{"compound": "monoclinic Y2Mo4O15", "space_group": "P21/c", "method": "revPBE+D3", "remark": "D3 may have made this false", "cell volume [Å³]": 668.2, "number of atoms in the cell": 42}
{"compound": "hexagonal Er3Co2Ga4", "space_group": "P-6", "method": "r2SCAN meta-GGA", "unit cell volume [Å³]": 160.7, "number of formula units Z": 1}
{"compound": "orthorhombic Co2PtPd", "space_group": "Pmmm", "method": "PET-OMat-S (machine-learned potential)", "unit cell volume (4 atoms) [Å³]": 53.49}
{"compound": "tetragonal AgMo3", "space_group": "P4/mmm", "method": "GGA-PBE", "cell volume (Z = 1) [Å³]": 65.22, "volume per atom [Å³]": 16.31}